Compound  Space group  Functional  Volume of the unit cell (16 atoms) [Å³]
orthorhombic BrCd2PSe2Zn2  P2221, #17  r2SCANh  413.6